Calculated properties

* In₂Si₂O₇ in P2₁/c: HSE06 total magnetic moment per formula unit 0.00 μB
* CuSc7Zr8N16 in I4/mmm: r²SCAN total magnetic moment per formula unit 0.00 μB